Compound  Space group  Theory  Volume [Å³/atom]
Sc3Zr2Sb3  P63/mcm, hexagonal  PBE  23
InAlP2  P3m1, trigonal  PBEsol  23
MgCd2Zn3O6  R3  SevenNet-0 (machine-learned potential)  14
Li2HgAl  P4/mmm  r²SCAN  16